At the r2SCAN meta-GGA level, YPd4Ga8 (I4/mmm, no. 139) shows a unit cell volume of 422.2 Å³ and a number of atoms in the cell of 26.
According to DFT (PBEsol), Al2Cu (I4/mmm) has a unit cell volume of 85.66 Å³, a number of formula units Z of 2 and a volume per atom of 14.28 Å³.
At the EAM (force field) level, Pd3Ag (C2/m, no. 12) shows a volume of the conventional unit cell of 121.8 Å³ and a number of atoms in the cell of 8.
At the DFT (PBE) level, δ-V2O5 (C2/c) shows a volume of the unit cell (Z = 4) of 297.1 Å³.
According to MACE-MPA-0 (machine-learned potential), K2CoSe2 (Ibam) (remark: not the ground state) has a volume of the unit cell of 591.4 Å³ and a number of formula units Z of 4.
At the DFT-LDA level, Sn3SeTe2 (C2/m, no. 12) shows a unit cell volume (Z = 4) of 692.3 Å³ and a volume per atom of 28.85 Å³.
According to r2SCAN+rVV10, KTlPo2 (I4/mcm, no. 140) has a unit cell volume (16 atoms) of 581.0 Å³.
At the PET-OMAD-S (machine-learned potential) level, Ga7N6As (R3m, no. 160) shows a cell volume V (hexagonal axes, Z = 3) of 529.9 Å³ and a volume per atom of 12.62 Å³.
According to PET-MAD-S 1.6 (machine-learned potential), YAlC (Cmcm, no. 63) has a volume of the unit cell (12 atoms) of 196.5 Å³.
At the AM05 level, TaPtSi2 (P4/mmm, no. 123) shows a volume of the unit cell (Z = 1) of 57.08 Å³.
At the DFT-LDA level, ScGaMgO4 (R3m) shows a cell volume V (hexagonal axes) of 231.5 Å³ and a number of formula units Z of 3.
According to MACE-MPA-0 (machine-learned potential), ScAsTe (Pnma) has a volume of the unit cell (Z = 4) of 272.7 Å³ and a volume per atom of 22.73 Å³.
According to r2SCAN meta-GGA, Ti3Fe2Be (P4/mmm, no. 123) has a unit cell volume (Z = 1) of 75.84 Å³.
According to MACE-MPA-0 (machine-learned potential), InGa5As2N8 (P-42m) has a volume of the conventional unit cell of 215.1 Å³ and a number of formula units Z of 1.
According to PET-OMat-S (machine-learned potential), GeHfCSn (P3m1, no. 156) has a unit cell volume of 251.7 Å³ and a number of atoms in the cell of 12.
At the PBEsol+D3(BJ) level, antiperovskite Ba3SnO shows a conventional cell volume of 152.2 Å³, a number of atoms in the cell of 5 and a volume per atom of 30.44 Å³.